Calculated properties

Ca(OH)2 (C2/c), holes by HSE06 + SOC → thermoelectric power (TEP) at 900 K with doping of 1e+18 per cubic centimetre 841 uV/K, thermoelectric power (TEP) at 900 K with doping of 1e+19 per cubic centimetre 642 uV/K, thermoelectric power (TEP) at 900 K with doping of 1e+20 per cubic centimetre 444 uV/K, thermoelectric power (TEP) at 900 K with doping of 1e+21 per cubic centimetre 251 uV/K
Ca2ZnP2 (#36), n-type conduction by r2SCAN + SOC → thermoelectric power (TEP) at 900 K with doping of 1e+18 per cubic centimetre -582 uV/K, thermoelectric power (TEP) at 900 K with doping of 1e+19 per cubic centimetre -386 uV/K, thermoelectric power (TEP) at 900 K with doping of 1e+20 per cubic centimetre -206 uV/K, thermoelectric power (TEP) at 900 K with doping of 1e+21 per cubic centimetre -95 uV/K
SrCaTeSe (#160), hole carriers by r2SCAN + SOC → thermoelectric power (TEP) at 900 K with doping of 1e+18 per cubic centimetre 594 uV/K, thermoelectric power (TEP) at 900 K with doping of 1e+19 per cubic centimetre 398 uV/K, thermoelectric power (TEP) at 900 K with doping of 1e+20 per cubic centimetre 219 uV/K, thermoelectric power (TEP) at 900 K with doping of 1e+21 per cubic centimetre 91 uV/K
Sr2Te3O8 (#15), hole carriers by r2SCAN + SOC (remark: The holes are so heavy that they may hop rather than move in bands, which the calculation assumes) → thermoelectric power (TEP) at 900 K with doping of 1e+18 per cubic centimetre 812 uV/K, thermoelectric power (TEP) at 900 K with doping of 1e+19 per cubic centimetre 614 uV/K, thermoelectric power (TEP) at 900 K with doping of 1e+20 per cubic centimetre 415 uV/K, thermoelectric power (TEP) at 900 K with doping of 1e+21 per cubic centimetre 215 uV/K
SmCuSn (#186), n-type conduction by hybrid DFT (HSE06) → thermoelectric power (TEP) at 900 K with doping of 1e+18 per cubic centimetre -27 uV/K, thermoelectric power (TEP) at 900 K with doping of 1e+19 per cubic centimetre -27 uV/K, thermoelectric power (TEP) at 900 K with doping of 1e+20 per cubic centimetre -29 uV/K, thermoelectric power (TEP) at 900 K with doping of 1e+21 per cubic centimetre -37 uV/K
NaAl(CO3)(OH)2 (#74), hole carriers by HSE06 + SOC (remark: The holes are so heavy that they may hop rather than move in bands, which the calculation assumes) → thermoelectric power (TEP) at 900 K with doping of 1e+18 per cubic centimetre 832 uV/K, thermoelectric power (TEP) at 900 K with doping of 1e+19 per cubic centimetre 634 uV/K, thermoelectric power (TEP) at 900 K with doping of 1e+20 per cubic centimetre 436 uV/K, thermoelectric power (TEP) at 900 K with doping of 1e+21 per cubic centimetre 235 uV/K
diopside (CaMgSi2O6) (C2/c), holes by r2SCAN + SOC → thermoelectric power (TEP) at 900 K with doping of 1e+18 per cubic centimetre 831 uV/K, thermoelectric power (TEP) at 900 K with doping of 1e+19 per cubic centimetre 633 uV/K, thermoelectric power (TEP) at 900 K with doping of 1e+20 per cubic centimetre 435 uV/K, thermoelectric power (TEP) at 900 K with doping of 1e+21 per cubic centimetre 239 uV/K
Bi2Ti2O7 (C2/m), electrons by HSE06 + SOC → thermoelectric power (TEP) at 900 K with doping of 1e+18 per cubic centimetre -658 uV/K, thermoelectric power (TEP) at 900 K with doping of 1e+19 per cubic centimetre -461 uV/K, thermoelectric power (TEP) at 900 K with doping of 1e+20 per cubic centimetre -271 uV/K, thermoelectric power (TEP) at 900 K with doping of 1e+21 per cubic centimetre -120 uV/K
Sr3Al2WO9 (#164), n-type conduction by HSE06 + SOC → thermoelectric power (TEP) at 900 K with doping of 1e+18 per cubic centimetre -789 uV/K, thermoelectric power (TEP) at 900 K with doping of 1e+19 per cubic centimetre -591 uV/K, thermoelectric power (TEP) at 900 K with doping of 1e+20 per cubic centimetre -395 uV/K, thermoelectric power (TEP) at 900 K with doping of 1e+21 per cubic centimetre -210 uV/K
SrBiO3 (#15), hole carriers by HSE06 + SOC → thermoelectric power (TEP) at 900 K with doping of 1e+18 per cubic centimetre 733 uV/K, thermoelectric power (TEP) at 900 K with doping of 1e+19 per cubic centimetre 550 uV/K, thermoelectric power (TEP) at 900 K with doping of 1e+20 per cubic centimetre 352 uV/K, thermoelectric power (TEP) at 900 K with doping of 1e+21 per cubic centimetre 150 uV/K
Cs2CeCl6 (#164), n-type conduction by r2SCAN + SOC (remark: The undoped crystal's own electrons and holes change the coefficient by 10 μV/K or more up to 10¹⁹ per cm³ at 900 K, and the second set's often at heavier doping and lower temperature too. Those values, of which some even have their sign reversed, hang on the gap, and on giving electrons and holes the same relaxation time. r2SCAN usually makes a gap too narrow. HSE06 gives these bands a gap of 3.09 eV; The electrons are so heavy that they may hop rather than move in bands, which the calculation assumes) → thermoelectric power (TEP) at 900 K with doping of 1e+19 per cubic centimetre -777 uV/K, thermoelectric power (TEP) at 900 K with doping of 1e+20 per cubic centimetre -590 uV/K
scheelite-type PrAsO4, hole carriers by r2SCAN + SOC (remark: The holes are so heavy that they may hop rather than move in bands, which the calculation assumes) → thermoelectric power (TEP) at 900 K with doping of 1e+18 per cubic centimetre 902 uV/K, thermoelectric power (TEP) at 900 K with doping of 1e+19 per cubic centimetre 704 uV/K, thermoelectric power (TEP) at 900 K with doping of 1e+20 per cubic centimetre 506 uV/K, thermoelectric power (TEP) at 900 K with doping of 1e+21 per cubic centimetre 308 uV/K
CuGaCOCl4 (#2), hole carriers by r2SCAN + SOC (remark: The holes are so heavy that they may hop rather than move in bands, which the calculation assumes) → thermoelectric power (TEP) at 900 K with doping of 1e+18 per cubic centimetre 832 uV/K, thermoelectric power (TEP) at 900 K with doping of 1e+19 per cubic centimetre 634 uV/K, thermoelectric power (TEP) at 900 K with doping of 1e+20 per cubic centimetre 435 uV/K, thermoelectric power (TEP) at 900 K with doping of 1e+21 per cubic centimetre 236 uV/K
half-Heusler TiCoSb, n-type conduction by r2SCAN + SOC (remark: The undoped crystal's own electrons and holes change the coefficient by 10 μV/K or more up to 10¹⁹ per cm³ at 900 K, and the second set's often at heavier doping and lower temperature too. Those values hang on the gap, and on giving electrons and holes the same relaxation time. HSE06 gives these bands a gap of 1.40 eV) → thermoelectric power (TEP) at 900 K with doping of 1e+18 per cubic centimetre -385 uV/K, thermoelectric power (TEP) at 900 K with doping of 1e+19 per cubic centimetre -618 uV/K, thermoelectric power (TEP) at 900 K with doping of 1e+20 per cubic centimetre -431 uV/K, thermoelectric power (TEP) at 900 K with doping of 1e+21 per cubic centimetre -238 uV/K
LaYCrN4 (#11), hole carriers by r2SCAN + SOC → thermoelectric power (TEP) at 900 K with doping of 1e+18 per cubic centimetre 728 uV/K, thermoelectric power (TEP) at 900 K with doping of 1e+19 per cubic centimetre 530 uV/K, thermoelectric power (TEP) at 900 K with doping of 1e+20 per cubic centimetre 333 uV/K, thermoelectric power (TEP) at 900 K with doping of 1e+21 per cubic centimetre 140 uV/K
ScInSe2 (#160), n-type conduction by r2SCAN + SOC (remark: The undoped crystal's own electrons and holes change the coefficient by 10 μV/K or more up to 10¹⁹ per cm³ at 300 K, up to 10²⁰ at 600 K and up to 10²⁰ at 900 K, and the second set's often at heavier doping and lower temperature too. Those values hang on the gap, and on giving electrons and holes the same relaxation time. r2SCAN usually makes a gap too narrow. HSE06 gives these bands a gap of 0.36 eV) → thermoelectric power (TEP) at 900 K with doping of 1e+18 per cubic centimetre -2 uV/K, thermoelectric power (TEP) at 900 K with doping of 1e+19 per cubic centimetre -22 uV/K, thermoelectric power (TEP) at 900 K with doping of 1e+20 per cubic centimetre -160 uV/K, thermoelectric power (TEP) at 900 K with doping of 1e+21 per cubic centimetre -120 uV/K
KIn3Cr2O8(OH)6 (R-3m), electrons by HSE06 + SOC (remark: The electrons are so heavy that they may hop rather than move in bands, which the calculation assumes) → thermoelectric power (TEP) at 900 K with doping of 1e+18 per cubic centimetre -834 uV/K, thermoelectric power (TEP) at 900 K with doping of 1e+19 per cubic centimetre -636 uV/K, thermoelectric power (TEP) at 900 K with doping of 1e+20 per cubic centimetre -437 uV/K, thermoelectric power (TEP) at 900 K with doping of 1e+21 per cubic centimetre -237 uV/K
orthorhombic perovskite YGaO3, n-type conduction by HSE06 + SOC → thermoelectric power (TEP) at 900 K with doping of 1e+18 per cubic centimetre -534 uV/K, thermoelectric power (TEP) at 900 K with doping of 1e+19 per cubic centimetre -337 uV/K, thermoelectric power (TEP) at 900 K with doping of 1e+20 per cubic centimetre -156 uV/K
TlSe-type In0.5Ga0.5Se, n-type conduction by HSE06 + SOC → thermoelectric power (TEP) at 900 K with doping of 1e+18 per cubic centimetre 0 uV/K, thermoelectric power (TEP) at 900 K with doping of 1e+19 per cubic centimetre -35 uV/K, thermoelectric power (TEP) at 900 K with doping of 1e+20 per cubic centimetre -129 uV/K
NH4AsO2 (P21/c), electrons by HSE06 + SOC → thermoelectric power (TEP) at 900 K with doping of 1e+18 per cubic centimetre -767 uV/K, thermoelectric power (TEP) at 900 K with doping of 1e+19 per cubic centimetre -568 uV/K, thermoelectric power (TEP) at 900 K with doping of 1e+20 per cubic centimetre -371 uV/K, thermoelectric power (TEP) at 900 K with doping of 1e+21 per cubic centimetre -182 uV/K
ScB3O6 (#5), n-type conduction by r2SCAN + SOC → thermoelectric power (TEP) at 900 K with doping of 1e+18 per cubic centimetre -765 uV/K, thermoelectric power (TEP) at 900 K with doping of 1e+19 per cubic centimetre -566 uV/K, thermoelectric power (TEP) at 900 K with doping of 1e+20 per cubic centimetre -368 uV/K, thermoelectric power (TEP) at 900 K with doping of 1e+21 per cubic centimetre -175 uV/K
Ge3F8 (P21/c), holes by HSE06 + SOC → thermoelectric power (TEP) at 900 K with doping of 1e+18 per cubic centimetre 784 uV/K, thermoelectric power (TEP) at 900 K with doping of 1e+19 per cubic centimetre 586 uV/K, thermoelectric power (TEP) at 900 K with doping of 1e+20 per cubic centimetre 388 uV/K, thermoelectric power (TEP) at 900 K with doping of 1e+21 per cubic centimetre 194 uV/K
SrCa2O3 (P-3m1), electrons by HSE06 + SOC → thermoelectric power (TEP) at 900 K with doping of 1e+18 per cubic centimetre -665 uV/K, thermoelectric power (TEP) at 900 K with doping of 1e+19 per cubic centimetre -467 uV/K, thermoelectric power (TEP) at 900 K with doping of 1e+20 per cubic centimetre -272 uV/K, thermoelectric power (TEP) at 900 K with doping of 1e+21 per cubic centimetre -104 uV/K
C18H26K2N2O4S4 (#2), n-type conduction by r2SCAN + SOC → thermoelectric power (TEP) at 900 K with doping of 1e+18 per cubic centimetre -760 uV/K, thermoelectric power (TEP) at 900 K with doping of 1e+19 per cubic centimetre -562 uV/K, thermoelectric power (TEP) at 900 K with doping of 1e+20 per cubic centimetre -363 uV/K, thermoelectric power (TEP) at 900 K with doping of 1e+21 per cubic centimetre -163 uV/K
LiAgV2O4F4 (#13), n-type conduction by HSE06 + SOC (remark: The electrons are so heavy that they may hop rather than move in bands, which the calculation assumes) → thermoelectric power (TEP) at 900 K with doping of 1e+18 per cubic centimetre -864 uV/K, thermoelectric power (TEP) at 900 K with doping of 1e+19 per cubic centimetre -665 uV/K, thermoelectric power (TEP) at 900 K with doping of 1e+20 per cubic centimetre -467 uV/K, thermoelectric power (TEP) at 900 K with doping of 1e+21 per cubic centimetre -265 uV/K
RbMo3Se3 (#176), hole carriers by HSE06 + SOC → thermoelectric power (TEP) at 900 K with doping of 1e+18 per cubic centimetre -4 uV/K, thermoelectric power (TEP) at 900 K with doping of 1e+19 per cubic centimetre -4 uV/K, thermoelectric power (TEP) at 900 K with doping of 1e+20 per cubic centimetre -6 uV/K
Ba8Bi4O17 (#1), n-type conduction by r2SCAN + SOC (remark: The undoped crystal's own electrons and holes change the coefficient by 10 μV/K or more up to 10¹⁸ per cm³ at 900 K, and the second set's often at heavier doping and lower temperature too. Those values hang on the gap, and on giving electrons and holes the same relaxation time. r2SCAN usually makes a gap too narrow. HSE06 gives these bands a gap of 1.60 eV) → thermoelectric power (TEP) at 900 K with doping of 1e+18 per cubic centimetre -608 uV/K, thermoelectric power (TEP) at 900 K with doping of 1e+19 per cubic centimetre -424 uV/K, thermoelectric power (TEP) at 900 K with doping of 1e+20 per cubic centimetre -229 uV/K, thermoelectric power (TEP) at 900 K with doping of 1e+21 per cubic centimetre -42 uV/K
BiInAl2S6 (C2/c), electrons by HSE06 + SOC → thermoelectric power (TEP) at 900 K with doping of 1e+18 per cubic centimetre -679 uV/K, thermoelectric power (TEP) at 900 K with doping of 1e+19 per cubic centimetre -481 uV/K, thermoelectric power (TEP) at 900 K with doping of 1e+20 per cubic centimetre -285 uV/K, thermoelectric power (TEP) at 900 K with doping of 1e+21 per cubic centimetre -103 uV/K
CuScZrSe4 (#74), hole carriers by HSE06 + SOC → thermoelectric power (TEP) at 900 K with doping of 1e+18 per cubic centimetre 10 uV/K, thermoelectric power (TEP) at 900 K with doping of 1e+19 per cubic centimetre 214 uV/K, thermoelectric power (TEP) at 900 K with doping of 1e+20 per cubic centimetre 215 uV/K, thermoelectric power (TEP) at 900 K with doping of 1e+21 per cubic centimetre 91 uV/K
SrCaMgAsP (Cmc21), holes by HSE06 + SOC → thermoelectric power (TEP) at 900 K with doping of 1e+18 per cubic centimetre 641 uV/K, thermoelectric power (TEP) at 900 K with doping of 1e+19 per cubic centimetre 444 uV/K, thermoelectric power (TEP) at 900 K with doping of 1e+20 per cubic centimetre 257 uV/K, thermoelectric power (TEP) at 900 K with doping of 1e+21 per cubic centimetre 113 uV/K
GaVO4 (#82), hole carriers by HSE06 + SOC (remark: The holes are so heavy that they may hop rather than move in bands, which the calculation assumes) → thermoelectric power (TEP) at 900 K with doping of 1e+18 per cubic centimetre 904 uV/K, thermoelectric power (TEP) at 900 K with doping of 1e+19 per cubic centimetre 706 uV/K, thermoelectric power (TEP) at 900 K with doping of 1e+20 per cubic centimetre 507 uV/K, thermoelectric power (TEP) at 900 K with doping of 1e+21 per cubic centimetre 307 uV/K
Sm4N2S3 (#12), hole carriers by r2SCAN + SOC → thermoelectric power (TEP) at 900 K with doping of 1e+18 per cubic centimetre 671 uV/K, thermoelectric power (TEP) at 900 K with doping of 1e+19 per cubic centimetre 474 uV/K, thermoelectric power (TEP) at 900 K with doping of 1e+20 per cubic centimetre 279 uV/K, thermoelectric power (TEP) at 900 K with doping of 1e+21 per cubic centimetre 112 uV/K